Calculated properties

DFT (r2SCAN) predicts that TaInS2 in #187 has an isochoric heat capacity CV at T = 50 K of 31.2 J/(mol K), an isochoric heat capacity CV at T = 100 K of 53.6 J/(mol K), an isochoric heat capacity CV at T = 200 K of 80.0 J/(mol K), an isochoric heat capacity CV at T = 298 K of 89.6 J/(mol K), an isochoric heat capacity CV at T = 600 K of 97.2 J/(mol K) and an isochoric heat capacity CV at T = 1000 K of 98.8 J/(mol K).

PBEsol+DMFT predicts that LaV2B2 in I4/mmm has a Sommerfeld coefficient γ of 12.425 mJ/(mol K²).

DFT (r2SCAN) predicts that Ag2PtMg3 in #164 has an energy above the ground-state hull of 5 meV/atom, an atomization energy per atom of 3.21 eV atom⁻¹, a DOS(EF) of 0.30 per eV per atom, a band-structure Sommerfeld coefficient γ_band of 4.26 mJ/(mol K²), a ρ of 7.85 g/cc and a formation energy E_f calculated with spin–orbit coupling (SOC) of -0.439 eV atom⁻¹.

DFT (r2SCAN) gives ordered BaGe0.5Si0.5 in #38 an energy above the ground-state hull of 17 meV/atom, an atomization energy per atom of 3.76 eV atom⁻¹, a DOS(EF) of 0.35 per eV per atom, a band-structure Sommerfeld coefficient γ_band of 1.66 mJ/(mol K²) and a ρ of 4.81 g/cc.

DFT (r2SCAN) gives LaNiZn2Ga in Imm2 an energy above the ground-state hull of 67 meV/atom, an atomization energy per atom of 3.30 eV atom⁻¹, a DOS(EF) of 0.79 per eV per atom, a band-structure Sommerfeld coefficient γ_band of 9.35 mJ/(mol K²) and a ρ of 7.18 g/cc.

PBEsol+DMFT predicts that AgTiGe2 in #129 has a Sommerfeld coefficient γ of 4.956 mJ/(mol K²).

DFT (r2SCAN) predicts that Pd5Ga3 has a relative formation volume of -11.9 %, a formation enthalpy ΔHf of -496.8 kJ/mol, a formation energy relative to competing phases of 10.4 kJ/mol, a Young's modulus (Y) of 119 GPa, a bulk modulus B of 162 GPa and a shear modulus G of 43 GPa.

PET-OMAD-S (machine-learned potential) gives CaSr2O3 in #164 a minimum optical phonon frequency ω_min at the Γ point (imaginary modes negative) of 95.32 1/cm, an αV/3 (300 K) of 14.52 ppm/K, a CTE perpendicular to c at 300 K of 11.63 ppm/K, an αc at 300 K of 20.29 ppm/K, a Grüneisen coefficient at a temperature of 300 K of 1.760 and a Cp(300 K) of 136.32 J/(mol K).